{"compound": "Be2CoTi", "space_group": "R-3m, No. 166", "method": "DFT-r2SCAN", "cell volume (hexagonal axes) [Å³]": 385.9, "number of formula units Z": 9}
{"compound": "Ga4Al2N4SbP", "space_group": "Cm", "method": "r2SCAN+SOC", "volume of the conventional unit cell [Å³]": 351.1, "number of formula units Z": 2}
{"compound": "RuMo3", "space_group": "P4/mmm, No. 123", "method": "PET-OMat-S (machine-learned potential)", "cell volume V [Å³]": 61.49, "number of atoms in the cell": 4}
{"compound": "Hf16Sc7PdN16", "space_group": "Fmmm, No. 69", "method": "DFT-PBEsol", "unit cell volume (Z = 4) [Å³]": 2194, "volume per atom [Å³]": 13.71}
{"compound": "ZrBi", "space_group": "P213", "method": "mBEEF", "unit-cell volume (Z = 4) [Å³]": 191.7}
{"compound": "Al2Rh3Mn", "space_group": "P-3m1, No. 164", "method": "DFT-r2SCAN", "volume of the conventional unit cell [Å³]": 80.82, "number of formula units Z": 1, "volume per atom [Å³]": 13.47}
{"compound": "AgK2LiO2", "space_group": "I4/mmm, No. 139", "method": "DFT-HSE06", "unit cell volume (Z = 2) [Å³]": 238.3}
{"compound": "AlCuNiZr", "space_group": "F-43m, No. 216", "method": "DFT-PBEsol", "unit-cell volume (Z = 4) [Å³]": 228.1, "volume per atom [Å³]": 14.25}
{"compound": "UCu2Ba2Te5", "space_group": "C2/m, No. 12", "method": "r2SCAN+rVV10", "unit-cell volume [Å³]": 622.4, "number of atoms in the cell": 20}
{"compound": "stannite-type HgCu2GeTe4", "method": "SevenNet-l3i5 (machine-learned potential)", "volume of the unit cell [Å³]": 473.5, "number of formula units Z": 2}
{"compound": "LaAcTe2", "space_group": "R-3m", "method": "r2SCAN+rVV10", "unit-cell volume (hexagonal axes) [Å³]": 426.0, "number of atoms in the cell": 12, "volume per atom [Å³]": 35.50}
{"compound": "Mg2BaSi2O7", "space_group": "Cmcm, No. 63", "method": "DFT-r2SCAN", "conventional cell volume (Z = 4) [Å³]": 673.9}